Computed values

formula & space group & case & theory & remark & result \\
\hline
tungsten trioxide (WO3) & P2_1/c, monoclinic & tin on the tungsten site & DD-RSH-CAM & - & double acceptor level (−/2−) above E_v 2.15 eV; double acceptor level (−/2−) below E_c 1.82 eV \\
FeLiI4 & P2/m, monoclinic & FM state & rev-vdW-DF2 & - & net magnetic moment μ 0.7 Bohr magnetons per atom \\
Th3AsN3 & R-3, rhombohedral & - & HSE06 & - & calculated bandgap energy 1.0 eV \\
Nb4CoS8 & P6_3/mmc, hexagonal & - & r²SCAN & - & square root of the per-axis mean-square displacement (MSD) of Co at 0 K 0.044 Å; square root of the per-axis mean-square displacement (MSD) of Nb at 0 K 0.034 Å; square root of the per-axis mean-square displacement (MSD) of S at 0 K 0.045 Å \\
Rh2VTa & P4/mmm, tetragonal & - & r²SCAN & - & logarithmic volume derivative of the magnetic moment 2.39; bulk modulus (K) 231 GPa \\
Ta3N & P6_322, hexagonal & - & r²SCAN & - & net magnetic moment μ 0.0 Bohr magnetons per atom \\
VNbCa2O6 & P-1, triclinic & - & r2SCAN+U and HSE06 & - & highest LO frequency of the IR-active modes 799 cm-1 \\
ZrS(001) [P4/nmm]/NdOBr(001) [P4/nmm] & - & - & r2SCAN+rVV10 & - & minimum interfacial distance 3.53 Å; interface dipole barrier 0.03 eV \\
SnTe(111) [Fm-3m]/Se(10-10) [P3_121] & - & - & r2SCAN+rVV10 & - & work of separation 0.35 J/m^2; minimum interfacial distance 2.79 Å; interface dipole barrier -0.41 eV \\
Ga4CdSb4S & R3m, rhombohedral & - & r2SCAN+rVV10 & - & compression modulus 56 GPa \\
Al2Cu2TeS3 & C2, monoclinic & at a temperature of 300 K & r²SCAN & - & lattice contribution to the thermal conductivity 5.7 W/(m K); lattice thermal conductivity κ_l in the absence of isotopic disorder 5.8 W/(m K); lattice contribution to the thermal conductivity with 100 nm grains 2.3 W/(m K); thermal diffusivity of the lattice 3.2 mm²/s; volumetric specific heat at constant volume 1.81 MJ/(m³ K); anharmonic phonon line width in % of frequency (heat-capacity-weighted average) 3.2 \\
BaCa6O17P4 & R-3m, rhombohedral & holes & r2SCAN + SOC & The holes are so heavy that they may hop rather than move in bands, which the calculation assumes & Seebeck coefficient S at T = 600 K and doping concentration 1e+18 cm⁻³ 818 uV/K; Seebeck coefficient S at T = 600 K and doping concentration 1e+19 cm⁻³ 620 uV/K; Seebeck coefficient S at T = 600 K and doping concentration 1e+20 cm⁻³ 421 uV/K; Seebeck coefficient S at T = 600 K and doping concentration 1e+21 cm⁻³ 216 uV/K \\